DFT results

Crystal; Space group; Case; Functional; Remark; Calculated direct band gap [eV]
K2PbSe2O8; No. 166; (11-20) plane strained biaxially by -2.4%; TPSSh; -; 5.250
NaAgCdSeS; No. 156; +3% strain along [1-100], no Poisson relaxation; M06; -; 1.417
YScIn2N4; No. 25; -1% strain applied along the [001] axis; HSE06; -; 2.748
CaSn2S3; No. 139; -; PBEsol; doubtful: the gap is so narrow that the bands may be crossed or inverted; 0.038